First-principles data

According to r²SCAN, rhombohedral HfZr3Mo8 [R3m] has a unit-cell volume (hexagonal axes) of 654.5 Å³ and a number of formula units Z of 3.

At the r²SCAN level, NaLiWO4 [I-4] shows a unit cell volume of 224.4 Å³ and a number of formula units Z of 2.

According to r²SCAN, orthorhombic Y3Ni2Sn3 [Cmcm] has a conventional cell volume of 706.9 Å³ and a number of formula units Z of 4.

According to GGA-PBEsol, ScCu2AlO4 [P-3m1] has a volume of the unit cell (Z = 1) of 90.21 Å³.

At the PBEsol+D3(BJ)-ATM level, Sc3Au2Al4 [C2/m] shows a conventional cell volume (Z = 2) of 311.2 Å³.

At the HSE06 level, triclinic Ti5Mo [P-1] shows a volume of the unit cell (Z = 1) of 100.5 Å³.

At the PET-OMat-S (machine-learned potential) level, monoclinic CoPdNi4 [C2/m] shows a unit cell volume (12 atoms) of 139.6 Å³ and a volume per atom of 11.63 Å³.

At the GGA-PBEsol level, SrMgNH [R3m] shows a unit cell volume (hexagonal axes) of 178.8 Å³ and a number of atoms in the cell of 12.

According to r2SCAN+rVV10, tetragonal CoIrNi2Cu8 [I4/mmm] has a unit cell volume of 273.1 Å³, a number of atoms in the cell of 24 and a volume per atom of 11.38 Å³.

At the PET-OMAD-S+D3(BJ) (machine-learned potential) level, triclinic TeBr [P-1] shows a unit-cell volume (8 atoms) of 232.4 Å³.

According to GGA-PBEsol, trigonal CdMgTe2 [P3m1] has a unit cell volume (4 atoms) of 134.4 Å³.

At the revPBE+D3 level, 7M weberite calcium pyrotantalate shows a unit cell volume (Z = 28) of 3995 Å³.